crystal, symmetry, case, functional, remark, result, expt.
"aluminum hafnium yttrium oxide glass (Hf/(Al+Hf+Y) = 0.33, Y/(Al+Hf+Y) = 0.17)", -, -, r2SCAN+rVV10, a learned potential made the glass, vibrational entropy at 300 K 2.07 k_B per atom; zero-point energy 77.2 meV/atom, -
Ag8Zn4Ga, #12, -, r²SCAN, -, energy above hull 33 meV/atom; cohesive energy 2.44 eV/atom; states at Fermi level 0.26 per eV per atom; unenhanced Sommerfeld coefficient 7.9 mJ/(mol K²); density 9.43 g/cm³, -
Ag2HgGeTeSe3, #8, -, r2SCAN+rVV10, -, vibrational entropy (50 K) 97.6 J/(mol K); vibrational entropy (100 K) 185.6 J/(mol K); vibrational entropy (200 K) 304.0 J/(mol K); vibrational entropy (298 K) 379.2 J/(mol K); vibrational entropy (600 K) 516.8 J/(mol K); vibrational entropy (1000 K) 617.6 J/(mol K), -
Ti3CoAu, #63, -, r²SCAN, -, energy above hull 92 meV/atom; cohesive energy 4.76 eV/atom; states at Fermi level 0.70 per eV per atom; unenhanced Sommerfeld coefficient 8.25 mJ/(mol K²); density 8.55 g/cm³; formation energy with spin-orbit coupling -0.343 eV/atom, -
AgScS2, #164, element: Ag, "r2SCAN+rVV10, harmonic", -, ratio of the lowest phonon gap's upper edge to its lower (1 if there is no gap) by r2SCAN 1; zero-point energy by r2SCAN 34.3 meV per atom; vibrational entropy at 298 K by r2SCAN 135.6 J/(mol K); mean frequency of Ag's vibrations by r2SCAN 59 cm⁻¹; mean force constant of Ag by r2SCAN 29 N/m; root-mean-square displacement of Ag along one axis at 0 K by r2SCAN 0.0562 Å, -
Cs3CdBr6, #36, -, r2SCAN+rVV10, -, energy above hull 95 meV/atom; cohesive energy 2.75 eV/atom; states at Fermi level 0.05 per eV per atom; unenhanced Sommerfeld coefficient 1.1 mJ/(mol K²); density 3.77 g/cm³, -
LaPt6B2, #191, -, r²SCAN, -, energy above hull 0.0 meV/atom; cohesive energy 6.36 eV/atom; states at Fermi level 0.30 per eV per atom; unenhanced Sommerfeld coefficient 6.39 mJ/(mol K²); density 14.54 g/cm³; formation energy with spin-orbit coupling -0.722 eV/atom, -
PbMg7Sc16O32, #215, -, "r2SCAN, quasi-harmonic to first order, at constant pressure, with the electrons' part, if any", -, heat capacity at constant pressure at 300 K by r2SCAN 1081 J/(mol K), -
Pa4CmO10, #166, -, r²SCAN, -, energy above hull 16 meV/atom; cohesive energy 7.70 eV/atom; states at Fermi level 0.40 per eV per atom; unenhanced Sommerfeld coefficient 1.14 ×10⁻⁴ k_B/K per atom; density 10.84 g/cm³; net moment 0.00 μB per formula unit, -
SrPt5Ge3, Cmcm, -, r²SCAN, -, energy above hull 8 meV/atom; cohesive energy 5.31 eV/atom; states at Fermi level 0.35 per eV per atom; unenhanced Sommerfeld coefficient 7.47 mJ/(mol K²); density 12.79 g/cm³; formation energy with spin-orbit coupling -0.632 eV/atom, -
Rb3U2PuS6, C2/m, -, r2SCAN+rVV10, -, energy above hull 0.0 meV/atom; cohesive energy 4.88 eV/atom; states at Fermi level 0.24 per eV per atom; unenhanced Sommerfeld coefficient 6.6 mJ/(mol K²); density 5.70 g/cm³; formation energy with spin-orbit coupling -1.803 eV/atom, -
LaSc3(BO3)4, #15, -, r²SCAN, -, vibrational entropy (50 K) 18 J/(mol K); vibrational entropy (100 K) 70 J/(mol K); vibrational entropy (200 K) 196 J/(mol K); vibrational entropy (298 K) 310 J/(mol K); vibrational entropy (600 K) 570 J/(mol K); vibrational entropy (1000 K) 800 J/(mol K), -
KP4N7, Pnma, -, r²SCAN, -, vibrational entropy (50 K) 7 J/(mol K); vibrational entropy (100 K) 32 J/(mol K); vibrational entropy (200 K) 92 J/(mol K); vibrational entropy (298 K) 151 J/(mol K); vibrational entropy (600 K) 298 J/(mol K); vibrational entropy (1000 K) 432 J/(mol K), -
TaCo4Cu, #216, -, r²SCAN, -, energy above hull 71 meV/atom; cohesive energy 5.12 eV/atom; states at Fermi level 1.05 per eV per atom; unenhanced Sommerfeld coefficient 14.94 mJ/(mol K²); density 11.02 g/cm³; formation energy with spin-orbit coupling 0.001 eV/atom, -
GdScO3, #62, -, "hybrid HSE06, quasi-harmonic to first order, at constant pressure, with the electrons' part, if any", -, heat capacity at constant pressure at 300 K by HSE06 101.0 J/(mol K), -
Hf2Ti4Au3C3, #15, -, r²SCAN, -, energy above hull 34 meV/atom; cohesive energy 6.15 eV/atom; states at Fermi level 0.60 per eV per atom; unenhanced Sommerfeld coefficient 17.0 mJ/(mol K²); density 11.16 g/cm³; formation energy with spin-orbit coupling -0.791 eV/atom, -
Ti3Pd4In2, #164, -, PBEsol+DMFT, -, electronic heat capacity coefficient γ 26.838 mJ/(mol K²), -
TaPt6Cu, #123, -, r²SCAN, -, energy above hull 0.0 meV/atom; cohesive energy 6.25 eV/atom; states at Fermi level 0.79 per eV per atom; unenhanced Sommerfeld coefficient 14.88 mJ/(mol K²); density 19.56 g/cm³; formation energy with spin-orbit coupling -0.488 eV/atom, -
Sc2MgRh5Si2, #127, -, r²SCAN, -, energy above hull 3 meV/atom; cohesive energy 5.61 eV/atom; states at Fermi level 0.26 per eV per atom; unenhanced Sommerfeld coefficient 6.0 mJ/(mol K²); density 7.45 g/cm³, -
Ruddlesden–Popper Sr3Ti2O7, -, -, GGA-PBEsol, -, lowest optical phonon at the zone centre (negative if imaginary) 83.93 cm⁻¹; mean linear thermal expansion coefficient at 300 K 11.99 10⁻⁶/K; thermal expansion coefficient across the c axis at 300 K 13.23 10⁻⁶/K; thermal expansion coefficient along the c axis at 300 K 9.529 10⁻⁶/K; mean Grüneisen parameter at 300 K 2.062; heat capacity at constant pressure at 300 K 251.0 J/(mol K), -
Ni3In7 with Au on 1 of 6 Ni sites and Pb on 6 of 14 In sites, -, -, r²SCAN, it fails the test of stability, volume change on forming from the elements -6.90 %; heat of formation -0.0305 eV/atom; energy above competing phases 0.13 eV/atom, -
Ca3Si2P4, #14, -, r²SCAN, -, vibrational entropy (50 K) 11.7 J/(mol K); vibrational entropy (100 K) 55.8 J/(mol K); vibrational entropy (200 K) 151.2 J/(mol K); vibrational entropy (298 K) 225.0 J/(mol K); vibrational entropy (600 K) 370.8 J/(mol K); vibrational entropy (1000 K) 482.4 J/(mol K), -
Sr2LuRhO6, P21/c, -, r²SCAN, -, energy above hull 0.0 meV/atom; cohesive energy 5.60 eV/atom; states at Fermi level 0.36 per eV per atom; unenhanced Sommerfeld coefficient 8.5 mJ/(mol K²); density 6.88 g/cm³, -
non-crystalline TaCu (atomic ratio Ta:Cu = 50:50), -, -, r²SCAN, a learned potential made the glass; some cells are partly ordered, vibrational entropy at 300 K 4.49 k_B per atom; zero-point energy 27.0 meV/atom, -
CrRh3Ga2, #164, -, r²SCAN, -, energy above hull 0.0 meV/atom; cohesive energy 4.84 eV/atom; states at Fermi level 0.59 per eV per atom; unenhanced Sommerfeld coefficient 8.28 mJ/(mol K²); density 10.16 g/cm³, -
BaPtSi3, I4mm, -, r²SCAN, -, energy above hull 14 meV/atom; cohesive energy 4.99 eV/atom; states at Fermi level 0.33 per eV per atom; unenhanced Sommerfeld coefficient 3.85 mJ/(mol K²); density 7.01 g/cm³; formation energy with spin-orbit coupling -0.639 eV/atom, "Sommerfeld coefficient = 5.7 mJ/(mol K²) (BaNiSn3 type, heat capacity)"
AgScZrS4, #74, -, r²SCAN, -, vibrational entropy (50 K) 23.8 J/(mol K); vibrational entropy (100 K) 70.0 J/(mol K); vibrational entropy (200 K) 153.3 J/(mol K); vibrational entropy (298 K) 214.2 J/(mol K); vibrational entropy (600 K) 330.4 J/(mol K); vibrational entropy (1000 K) 417.9 J/(mol K), -
Sr2GdO4, Pbam, -, r²SCAN, -, vibrational entropy (50 K) 13.3 J/(mol K); vibrational entropy (100 K) 49.7 J/(mol K); vibrational entropy (200 K) 123.9 J/(mol K); vibrational entropy (298 K) 182.0 J/(mol K); vibrational entropy (600 K) 295.4 J/(mol K); vibrational entropy (1000 K) 382.9 J/(mol K), -
Au4Ga3Sb3, #156, -, r²SCAN, -, energy above hull 84 meV/atom; cohesive energy 3.06 eV/atom; states at Fermi level 0.34 per eV per atom; unenhanced Sommerfeld coefficient 8.1 mJ/(mol K²); density 10.23 g/cm³; formation energy with spin-orbit coupling -0.086 eV/atom, -
BaAg2SiSe4, #23, -, r2SCAN+rVV10, -, vibrational entropy (50 K) 68.8 J/(mol K); vibrational entropy (100 K) 152.0 J/(mol K); vibrational entropy (200 K) 264.0 J/(mol K); vibrational entropy (298 K) 336.8 J/(mol K); vibrational entropy (600 K) 472.0 J/(mol K); vibrational entropy (1000 K) 572.8 J/(mol K), -
CrIr4CuGa2, P4/mmm, -, r²SCAN, -, energy above hull 16 meV/atom; cohesive energy 5.50 eV/atom; states at Fermi level 0.30 per eV per atom; unenhanced Sommerfeld coefficient 5.68 mJ/(mol K²); density 15.75 g/cm³; formation energy with spin-orbit coupling -0.288 eV/atom, -
Hf2VS6, #148, (0001) in-plane biaxial strain of -3%, PBEsol+DMFT, -, electronic heat capacity coefficient γ 30.861 mJ/(mol K²), -